Task: estimate the r2SCAN meta-GGA result for Pt5Ni3 (P4/mmm).
Answer: total spin moment 4.61 μB per formula unit

Task: estimate the r2SCAN meta-GGA result for Ti4SiC2O (P63/mmc).
Answer: total spin moment 0.00 μB per formula unit

Q: What does r2SCAN meta-GGA give for Ti5Zr3Hf (P-6m2)?
A: The total spin moment is 0.28 μB per formula unit.

Task: estimate the r²SCAN+rVV10 result for RuTiPbNaO6 (Cm).
Answer: total spin moment 0.00 μB per formula unit

Task: estimate the r²SCAN+D4 result for 2H-MoS2 (P63/mmc).
Answer: total spin moment 0.00 μB per formula unit

Q: What does PBE+U give for V2Zn2FeO8 (Cmce) (remark: another spin order may be lower)?
A: The total spin moment is 4.00 μB per formula unit.

Q: What does r2SCAN meta-GGA give for Bi2LuO4Br (P4/mmm)?
A: The total spin moment is 0.00 μB per formula unit.

Q: What does r2SCAN meta-GGA give for CoMn2Ge5 (P-4n2) (remark: the magnetic order is undecided)?
A: The total spin moment is 0.57 μB per formula unit.

Q: What does r²SCAN+rVV10 give for TaCsS3 (P21)?
A: The total spin moment is 0.00 μB per formula unit.

Task: estimate the r2SCAN meta-GGA result for BaH2SeI2 (Pnma).
Answer: total spin moment 0.00 μB per formula unit

Q: What does DFT (PBE) give for CoRuP3 (P-4c2)?
A: The total spin moment is 0.00 μB per formula unit.

Q: What does DFT (PBEsol) give for BiF3 (P63/mmc)?
A: The total spin moment is 0.00 μB per formula unit.